First-principles data

LDA predicts that Au3In2Pd3 (No. 47) (-1.5% strain applied along the [001] axis) (remark: doubtful: the k-mesh, or the interpolation on it, may be too coarse) has a density of states within about 0.2 eV of the Fermi level of 0.387 states/eV per atom.
r²SCAN predicts that BaP10 (No. 36) has a distance to the next valence band of 0.08 eV.
DD-RSH-CAM predicts that potassium at the barium position (KBa) in Ba4Nb2O9 (No. 176) (Wyckoff position 4f (1/3, 2/3, 0.14)) has a transition level above valence band (+1/-1) of 2.15 eV and a transition level below conduction band (+1/-1) of 4.59 eV.
r²SCAN predicts that Al9Cu5S20Ti (No. 8) has a volume of 17 Å³ per atom.
LDA predicts that gamma-MnO2(001) (No. 12) (6.0 Å thick layer) (remark: not the ground state) has a largest spin moment on one atom of 2.954 μB.
HSE06 gives Be13C5N2 (No. 164) a calculated least direct gap of 2.72 eV.
r²SCAN with spin–orbit coupling gives shandite-type Pb2Pd3S2 (remark: The undoped crystal's own electrons and holes change the coefficient by 10 μV/K or more up to 10²¹ per cm³ at 300 K, up to 10²¹ at 600 K and up to 10²¹ at 900 K, and the second set's often at heavier doping and lower temperature too. Those values, of which some even have their sign reversed, hang on the overlap, and on giving electrons and holes the same relaxation time. r2SCAN can close a real gap) a undoped Seebeck coefficient (a, 300 K) of -5 μV/K, a undoped Seebeck coefficient (a, 600 K) of -20 μV/K, a undoped Seebeck coefficient (a, 900 K) of -29 μV/K, a undoped Seebeck coefficient (c, 300 K) of -38 μV/K, a undoped Seebeck coefficient (c, 600 K) of -52 μV/K and a undoped Seebeck coefficient (c, 900 K) of -54 μV/K.
r²SCAN predicts that N8Sr4Th3Zr (No. 166) has a mean Bader basin volume (Sr) of 17.6 Å³, a mean Bader basin volume (Th) of 19.0 Å³, a mean Bader basin volume (Zr) of 12.4 Å³ and a mean Bader basin volume (N) of 17.2 Å³.
r²SCAN predicts that Al6NiY (No. 123) has a unscreened plasma energy of free electrons of 4.42 eV, a least unscreened plasma energy over polarisations of 4.34 eV, a lowest plasmon of 15.14 eV, a sunlight absorbed by an opaque piece of 40 %, a daylight through a 10 nm film of 17 % and a width of hyperbolic range of 0.00 eV.
HSE06 gives MoPdTi4 (No. 123) a density of states within about 0.2 eV of the Fermi level of 0.944 states/eV per atom.
rMS-RPBEl gives KScS2 (P-3m1) a hole mass (harmonic mean over directions) of 0.557 m_e.
r²SCAN gives Al4CuPtSc2 (No. 38) a bulk modulus of 116 GPa.
r²SCAN predicts that NiSi3Y (No. 65) has a plasma energy (a) of 5.0 eV, a plasma energy (b) of 2.6 eV and a plasma energy (c) of 4.6 eV.
r²SCAN gives CCaGaRu2 (No. 63) a reflectance (450 nm) of 48 %, a reflectance (550 nm) of 50 %, a reflectance (633 nm) of 55 % and a reflectance (650 nm) of 56 %.
r²SCAN+rVV10 predicts that CuPaTe3Tl (No. 63) has an electron mass (along a) of 2.3 m_e, an electron mass (along b) of 7.8 m_e and an electron mass (along c) of 14 m_e.
r²SCAN+rVV10 with HSE06 band edges predicts that RuAl(110) on Al2O3(11−20) (corundum structure) has an electron barrier of 3.39 eV.
r²SCAN predicts that MoS2Se6W3 (No. 156) has a r2SCAN gap without the coupling of 0.64 eV.
r²SCAN predicts that Cd2Cl7Li3 (No. 36) has an electrons per atom (filled shells, Cd 4d) of 10, a band centre from the valence band top (filled shells, Cd 4d) of -6.54 eV, an electrons per atom (filled shells, Cl 3p) of 5.7 and a band centre from the valence band top (filled shells, Cl 3p) of -1.40 eV.
r²SCAN predicts that MgCo3Ga2 (P4/mmm) has a quadrupole coupling size (Ga) of 4.00 MHz and a highest NQR line (Ga) of 2.01 MHz.
HSE06 predicts that Au2K2ORb2 (No. 71) has a calculated band gap of 1.7 eV.
r²SCAN+rVV10 gives PbZrO3(001) (distorted by relaxation) on top of MoN(10-10) (remark: an idealized interface; this method failed its lab check) an inverse interface capacitance with frozen ions of 0.0 m²/F and an added equivalent oxide thickness with frozen ions of 0.0 Å.
r²SCAN+rVV10 predicts that Pr3Sb5Ti (No. 193) has a states at the Fermi level of 0.35 per eV per atom.
r²SCAN+D3(BJ) gives SSb3Se (No. 63) (remark: doubtful) a density of states within about 0.2 eV of the Fermi level of 0.290 states/eV per atom.
r²SCAN+rVV10 predicts that C30H2F20O4Pt (P-1) has an energy above hull of 344 meV/atom, a cohesive energy of 5.48 eV/atom, a density of 2.49 g/cm³ and a formation energy with spin-orbit coupling of -0.723 eV/atom.
r²SCAN with spin–orbit coupling predicts that electrons in CsHgBr3 (P3121) has a highest power factor over relaxation time (300 K) of 3.0 ×10¹⁰ W/(m K² s), a highest power factor over relaxation time (600 K) of 8.4 ×10¹⁰ W/(m K² s) and a highest power factor over relaxation time (900 K) of 16 ×10¹⁰ W/(m K² s).
r²SCAN gives Eu2IrH5 (I4mm) a volume of 13 Å³ per atom.
r²SCAN+rVV10 predicts that a two-dimensional structure of Bi2Ga2Sb2Te9 (No. 12) (2 ML) has a surface electron affinity of 4.7 eV.
r²SCAN predicts that CrPd6Sc(001) (No. 123) (CrPd-terminated, with 2 Pd beneath) has a work function of 4.7 eV.
r²SCAN with spin–orbit coupling predicts that Al2Ca3P4 (No. 15) has a undoped carriers of each sign (900 K) of 4.6e+15 per cm³.
HSE06 predicts that AlAsCdTe (No. 156) has a net moment of 0.0 μB per atom.
r²SCAN+SOC predicts that Cu3Mg2Nb (No. 123) has an energy of formation of 0.0 eV per atom.
r²SCAN with HSE06 band edges gives magnesium at the lanthanum position (MgLa) in La5Li5N12Si4 (No. 117) (Wyckoff position 2d (0, 0.5, 0.5)) (remark: further charges may be stable) a transition level above valence band (0/-1) of 0.89 eV and a transition level below conduction band (0/-1) of 2.65 eV.